Compound & Space group & Functional & Remark & Total magnetic moment [μB/formula unit] \\
\hline
Tm6NiTe2 & P-62m & r2SCAN & 4f moments left out; the magnetic order is undecided & 1.68 \\
Th$_4$In$_2$Fe$_2$GeAsO$_{10}$ & P4mm & r2SCAN & - & 0.00 \\
Cu$_3$SrO$_4$ & Cmmm & TM & - & 0.00 \\
TiFeCo4Si2 & P4/mmm & r2SCAN & - & 8.0 \\
Hg$_2$BaAs$_2$ & I4/mmm & r2SCAN & - & 0.00 \\
Fe13Ge3 & Pm-3m & HSE06 & - & 37.66 \\
Sc$_2$Y$_3$Ge$_3$ & P6$_3$/mcm & r2SCAN & - & 0.70 \\
ThMnF$_6$ & Cmmm & r2SCAN & - & 0.00 \\
Bi2FeAlO6 & R3 & r2SCAN & not the ground state & 4.97 \\
MoYB$_4$ & Pbam & HSE06 & - & 0.00 \\
Ti2IrGa & F-43m & r2SCAN & - & 2.0 \\
V7S8 & P3121 & r2SCAN & the magnetic order is undecided & 1.00 \\
Co$_2$BaSbAsO$_8$ & R3 & r2SCAN & another spin order may be lower & 6.00 \\
Tl4CdPu3O12 & Im-3m & r2SCAN & - & 6.0 \\
GaMnPdBa & R3m & LDA & another spin order may be lower & 3.32 \\
RbK2GdF6 & C2/m & r2SCAN & - & 7.0 \\
Co$_3$FeB$_2$ & Fmm2 & r2SCAN & - & 6.55 \\
U$_2$RbKO$_6$ & Fm$\bar{3}$m & HSE06 & other calculations of this phase find no net moment & 2.0 \\
MnZr$_2$Si$_2$ & P4/mbm & r2SCAN & - & 2.71 \\
NiCo$_4$ & I4/m & HSE06 & doubtful: the cell isn't fully relaxed & 8.66 \\
NbCu$_4$S$_4$Cl & I$\bar{4}$ & r2SCAN+rVV10 & - & 0.00 \\
VTi$_2$C$_3$ & P$\bar{3}$m1 & r2SCAN & - & 0.00 \\
NbV$_3$C$_2$N$_2$ & Pmm2 & LDA & - & 0.00 \\
NbVCSe2 & P3m1 & r2SCAN+rVV10 & - & 0.00 \\
BaSrHf2Te6 & P21/m & r2SCAN+rVV10 & - & 0.00 \\
InY$_3$O & Pm$\bar{3}$m & r2SCAN & - & 0.00 \\
BiMg2O4 & Fd-3m & r2SCAN & - & 0.00 \\
CuGa2RhS5 & Cm & r2SCAN+rVV10 & - & 0.00 \\
V$_2$IrGaO$_8$ & Pnnm & r2SCAN+U & - & 0.00 \\
YW4B & C2/m & r2SCAN & the magnetic order is undecided & 0.03 \\
NiZnCsF$_6$ & Imma & r2SCAN+U & - & 0.00 \\
AgNa$_2$As & Cmcm & r2SCAN & - & 0.00 \\